DFT results

Compound; Symmetry; Theory; Remark; Intrinsic electrical conductivity divided by the relaxation time at 600 K [×10¹⁸ per Ω m s]; Intrinsic electrical conductivity divided by the relaxation time at 900 K [×10¹⁸ per Ω m s]
KCuO2; Cmcm; r²SCAN + SOC; The undoped crystal's own electrons and holes change the coefficient by 10 μV/K or more up to 10¹⁸ per cm³ at 900 K, and the second set's often at heavier doping and lower temperature too. Those values hang on the gap, and on giving electrons and holes the same relaxation time. r2SCAN usually makes a gap too narrow. HSE06 gives these bands a gap of 2.97 eV; 0.00010; 0.010